Computed values

* Ge1 Si4 Sn3 in Cm, uniaxial strain ∥ [100]: -3%, transverse dimensions constant: DFT-PBEsol lowest zone-center optical phonon frequency (negative if imaginary) 43.43 cm^-1